First-principles data

Crystal; Space group; Functional; Remark; Result
SiSe₂; P6₃/mmc, hexagonal; r2SCAN+D3(BJ); doubtful: it relaxed to a cell whose proportions differ from the given one's by over 8%; conventional cell volume (Z = 2) 125.9 Å³
Cs2SICl3Br2; Fmm2; DFT-PBEsol; -; "cell volume V 1172 Å³; number of formula units Z 4; volume per atom 32.55 Å³"
TaRu₂Ge; Fm3̄m, cubic; optB88-vdW; -; conventional cell volume (Z = 4) 241.1 Å³
ZrWMoO8; P3m1; r2SCAN+D4; -; "unit-cell volume (11 atoms) 177.3 Å³; volume per atom 16.12 Å³"
delafossite CuGaO₂; R3̄m, rhombohedral; DFT-PBEsol; -; "unit cell volume (hexagonal axes) 131.3 Å³; number of formula units Z 3"
RbCrSe2; R3m; DFT (r2SCAN); -; "conventional cell volume (hexagonal axes, 12 atoms) 298.6 Å³; volume per atom 24.89 Å³"
Ni₅GaP; P4/mmm, tetragonal; DFT (LDA); -; unit cell volume (Z = 1) 76.04 Å³
ordered Si₂.₅Ge₀.₅C₂; R3m, rhombohedral; DFT-PBEsol; doubtful: the cell's symmetry or starting geometry may have kept it from a lower structure; unit-cell volume (hexagonal axes, 30 atoms) 359.1 Å³